AlSiAsSe in P3m1, trigonal (evaluated at temperature T = 600 K) was studied in r2SCAN+rVV10, where its median group velocity of heat-carrying phonons along the direction of lowest thermal conductivity equals 1.3 km s⁻¹ and its median τ of heat-carrying phonons along the direction of lowest κ equals 37 ps.

CsPaOS2 in P21/m, monoclinic (evaluated at temperature T = 300 K) was studied in r2SCAN+rVV10, where its median group velocity of heat-carrying phonons along the direction of lowest thermal conductivity equals 0.81 km s⁻¹ and its median τ of heat-carrying phonons along the direction of lowest κ equals 9.1 ps.